Calculated properties

crystal & symmetry & method & result \\
\hline
Cr2Pt8P & #123 & r²SCAN & cell volume 164.7 Å³; number of atoms in the cell 11; volume per atom 14.97 Å³ \\
Mg5ZnS6 & #123 & MACE-MPA-0 (machine-learned potential) & cell volume (12 atoms) 210.8 Å³; volume per atom 17.56 Å³ \\
Al2AsSb & #156 & SevenNet-0 (machine-learned potential) & cell volume 106.7 Å³; number of formula units Z 1; volume per atom 26.67 Å³ \\
ScRhCu4 & F-43m & SOGGA & cell volume 309.8 Å³; number of formula units Z 4 \\
AlTaO4 & P-4m2 & MACE-MPA-0+D3(BJ) (machine-learned potential) & cell volume (Z = 1) 59.84 Å³ \\
Mg4P6As12S & #217 & MS1 & cell volume 1201 Å³; number of formula units Z 2 \\
In4BAs5 & #44 & SG4 & cell volume (20 atoms) 491.8 Å³ \\
Zr2Si & #140 & HISS & cell volume (Z = 4) 230.7 Å³ \\
SrCaCd4Bi4 & #10 & GGA-PBEsol & cell volume 306.9 Å³; number of formula units Z 1; volume per atom 30.69 Å³ \\
Cs2TlGe3F9 & #1 & r²SCAN & cell volume 324.1 Å³; number of atoms in the cell 15 \\
Sr2TiPbO6 & Fm-3m & GGA-PBEsol & cell volume (40 atoms) 532.8 Å³ \\
IrNiGeSi & #31 & PET-OMat-S (machine-learned potential) & cell volume 114.2 Å³; number of atoms in the cell 8 \\